[r2SCAN+rVV10] orthorhombic Rb2AgSb [#63]: lattice vibrational free energy at 50 K = 12 meV per atom, lattice vibrational free energy at 100 K = 1 meV per atom, lattice vibrational free energy at 200 K = -37 meV per atom, lattice vibrational free energy at 298 K = -86 meV per atom, lattice vibrational free energy at 600 K = -282 meV per atom, lattice vibrational free energy at 1000 K = -603 meV per atom
[DFT-r2SCAN] Cd2Zn3S2Te3 [R3m], +2.4% biaxial strain in the (0001) plane, other dimensions held: E_strained − E_unstrained = 11.08 meV per atom, avg. in-plane stress (+ = tension) = 2.563 GPa
[DFT-r2SCAN] tetragonal MgIn2S4 [#91]: me* = 0.18 mₑ
[DFT-HSE06] triclinic C4H12CaO10(001) surface [#2], terminated by O over H, from the bulk band edges: valence band maximum below the vacuum level = 7.8 eV
[DFT-r2SCAN] hexagonal YCo3Si2 [#191]: maximum ρλ over the transport axes = 31.5 ×10⁻¹⁶ Ω m²
[r2SCAN+rVV10] tetragonal MoO2(100) covered by orthorhombic SrSn(010): work of separation per unit area = 1.56 J/m^2, shortest interatomic distance across the interface = 2.32 Å, contact potential = -3.98 eV
[DFT-r2SCAN] crystalline CdW on amorphous HfO2 (remark: a learned potential made the glass): work function of the separated electrode = 4.034 eV, W_sep (unrelaxed) = 1.703 J/m^2
[DFT-r2SCAN] triclinic ScBiS2 [#1]: lowest zone-centre optic mode frequency (negative when imaginary) = 34.87 cm^-1